DFT results

We ran r²SCAN on TlInTe2 (I-4m2) and found that its min. optical phonon freq. at Γ (imag. as negative) is 22.05 cm-1. When Fe<sub>2</sub>LaSi (R-3m, no. 166) is calculated with r²SCAN, the min. optical phonon freq. at Γ (imag. as negative) is 74.68 cm-1. When ordered In<sub>0.2</sub>Al<sub>0.8</sub>Sb<sub>0.8</sub>As<sub>0.2</sub> (Cm, no. 8) is calculated with r²SCAN, the min. optical phonon freq. at Γ (imag. as negative) is 45.99 cm-1. When Zn5Pb (R32) (on the lattice of Ni5Pb) is calculated with GGA-PBEsol, the min. optical phonon freq. at Γ (imag. as negative) is -31.07 cm-1.